DFT results

Compound; Symmetry; Theory; Result
Ta4MoC4; I4/m; the Boltzmann equation for a metal (on r2SCAN's electron-phonon coupling, with PBEsol's spin-orbit correction); "mean free path of electrons at 300 K in r2SCAN, with any correction for spin-orbit coupling 7.2 nm; phonon-limited resistivity at 300 K 30.09 μΩ cm; resistivity at 300 K of a square wire 8 nm wide in r2SCAN, with any correction for spin-orbit coupling 42.9 μΩ cm; Drude lifetime of the electrons at 300 K in r2SCAN, with any correction for spin-orbit coupling 11.2 fs; ratio of the highest to the lowest resistivity by direction in r2SCAN, with any correction for spin-orbit coupling 1.53; phonon-limited resistivity at 300 K along the best direction in r2SCAN, with any correction for spin-orbit coupling 26.62 μΩ cm"
ScHf5; No. 189; the Boltzmann equation for a metal (on r2SCAN's electron-phonon coupling, with PBEsol's spin-orbit correction); "mean free path of electrons at 300 K in r2SCAN, with any correction for spin-orbit coupling 5.2 nm; phonon-limited resistivity at 300 K 39.19 μΩ cm; resistivity at 300 K of a square wire 8 nm wide in r2SCAN, with any correction for spin-orbit coupling 56.2 μΩ cm; Drude lifetime of the electrons at 300 K in r2SCAN, with any correction for spin-orbit coupling 11.7 fs; ratio of the highest to the lowest resistivity by direction in r2SCAN, with any correction for spin-orbit coupling 1.14; phonon-limited resistivity at 300 K along the best direction in r2SCAN, with any correction for spin-orbit coupling 37.54 μΩ cm"
Hf; No. 191; the Boltzmann equation for a metal (on r2SCAN's electron-phonon coupling, with PBEsol's spin-orbit correction); "mean free path of electrons at 300 K in r2SCAN, with any correction for spin-orbit coupling 4.8 nm; phonon-limited resistivity at 300 K in r2SCAN, with any correction for spin-orbit coupling 41.39 μΩ cm; resistivity at 300 K of a square wire 8 nm wide in r2SCAN, with any correction for spin-orbit coupling 59.2 μΩ cm; Drude lifetime of the electrons at 300 K in r2SCAN, with any correction for spin-orbit coupling 11.3 fs; ratio of the highest to the lowest resistivity by direction 1.17; phonon-limited resistivity at 300 K along the best direction 39.39 μΩ cm"